We ran r²SCAN on GaNi₂Sc₃ (#123) and found that its energy above hull is 23 meV/atom, its cohesive energy is 4.57 eV/atom, its states at Fermi level is 0.63 per eV per atom, its unenhanced Sommerfeld coefficient is 8.82 mJ/(mol K²) and its density is 5.36 g/cm³.